Task: estimate the r2SCAN meta-GGA result for a (10-14)-oriented BaZr4(PO4)6 surface in R-3 (terminated by O over Zr2O2).
Answer: surface energy γ 1.11 J m⁻²

Task: estimate the r²SCAN+D4 result for a (201)-oriented As2TeSe6 surface in C2/m.
Answer: surface energy γ 0.21 J m⁻²

Q: What does r2SCAN meta-GGA give for CdSiAsP in I212121?
A: The ω_max is 479 1/cm, the highest longitudinal-optic mode frequency at the Brillouin zone centre is 479 1/cm, the average phonon frequency is 229 1/cm, the Debye temperature θ_D from the average phonon frequency is 439 K, the widest gap in the phonon density of states is 62 1/cm and the zero-point energy is 42.5 meV per atom.

Q: What does r²SCAN+rVV10 give for InBi5 in Cmmm?
A: The 450 nm reflectance is 74 %, the 550 nm reflectance is 76 %, the 633 nm reflectance is 79 % and the 650 nm reflectance is 79 %.

Task: estimate the r²SCAN+rVV10 result for amorphous Zn60Ga15Sn14In11 oxide (remark: a learned potential made the glass).
Answer: harmonic specific heat at 500 K 0.519 J/(g K) and harmonic specific heat at 600 K 0.533 J/(g K)

Q: What does r²SCAN+rVV10 give for LaAlO3(110) (Pm-3m)/Ge2Sb2Te5(0001) (P-3m1)?
A: The work of separation per unit area is 0.37 J m⁻², the minimum distance across the interface d_min is 3.18 Å and the dipole potential step across the interface is 0.12 eV.

Q: What does MACE-MPA-0 (machine-learned potential) give for V8CrW3 in C2/m?
A: The formation energy is -0.02 eV per atom.

Q: What does r2SCAN meta-GGA give for Hf2SnO5 in Pca2_1?
A: The net magnetic moment μ is 0.00 μ_B/atom.